First-principles data

| formula | symmetry | functional | remark | result |
|---|---|---|---|---|
| Ca4As2S | I-42d | r2SCAN+rVV10 | - | total spin moment 0.00 μB per formula unit |
| tetragonal SiSb4 | I4_1/a, tetragonal | r2SCAN+rVV10 | - | magnetic moment per formula unit 0.00 μB |
| cubic Cr3Co | Pm-3n, cubic | MS-PBEl | - | total spin moment 2.23 μB/formula unit |
| tetragonal RuRhNi2Cu8 | I4/mmm, tetragonal | PBEsol | another spin order may be lower | total magnetic moment per formula unit 0.95 μB |
| monoclinic Tl2Ti4(AsO4)(PO4)5 | C2, monoclinic | HSE06 | - | total spin moment per formula unit 0.00 μB |
| Hg9O | R-3m | r2SCAN+rVV10 | - | magnetic moment per formula unit 0.00 μB |
| orthorhombic MnFe2O4 | Cmcm, orthorhombic | r2SCAN+U+rVV10 | - | magnetic moment 0.00 μB/formula unit |
| tetragonal Pa6CCl15 | I4mm, tetragonal | r2SCAN+rVV10 | - | magnetic moment per formula unit 3.00 μB |
| PdSe | P42/mmc | r2SCAN+rVV10 | - | total spin moment per formula unit 0.00 μB |
| brannerite-type MgV2O6 | C2/m, monoclinic | r2SCAN | - | magnetic moment 0.00 μB/formula unit |
| trigonal Hf3Mo2CrN6 | P3m1, trigonal | PBE | not the ground state | M_tot 2.03 μB per formula unit |
| orthorhombic BaHfTe3 | Cmcm, orthorhombic | r2SCAN | - | magnetic moment per formula unit 0.00 μB |
| cubic LuNi4InSi | F-43m, cubic | r2SCAN | - | magnetic moment 0.00 μB per formula unit |
| monoclinic SbAsTe4 | P2_1, monoclinic | r2SCAN+rVV10 | - | total spin moment per formula unit 0.00 μB |
| tetragonal Mo3Si4 | I4/mmm, tetragonal | r2SCAN | - | total spin moment per formula unit 0.00 μB |
| orthorhombic MnNi2 | Immm, orthorhombic | PBEsol+SOC | not the ground state | magnetic moment 2.08 μB/formula unit |
| cubic Sc4MgMn | F-43m, cubic | PBEsol | - | total magnetic moment per formula unit 0.00 μ_B |
| tetragonal NbFe3Al6 | P4mm, tetragonal | r2SCAN | - | magnetic moment 0.01 μB/formula unit |
| cubic Fe7RhN2 | Fm-3m, cubic | r2SCAN | - | total magnetic moment 20.08 μB per formula unit |
| cubic Ca3PbN | Pm-3m, cubic | r2SCAN | - | magnetic moment 0.47 μB per formula unit |
| monoclinic ZnScNb2N5 | Cm, monoclinic | r2SCAN | - | total spin moment 0.05 μB per formula unit |
| EuCrO3 | Pnma | r2SCAN+U | - | net moment per formula unit 0.00 μB |
| monoclinic AgMnInTe3 | Cm, monoclinic | r2SCAN+rVV10 | - | total spin moment per formula unit 0.00 μB |
| tetragonal FeRuIr2 | I4/mmm, tetragonal | r2SCAN | - | magnetic moment 0.00 μB per formula unit |